Within r²SCAN+rVV10, the (10-10) surface of Bi₂Si₃O₉ (P6₃/m) is found to have a surface semilocal IP of 7.71 eV and a semilocal electron affinity χ = E_vac − E_C of 3.50 eV.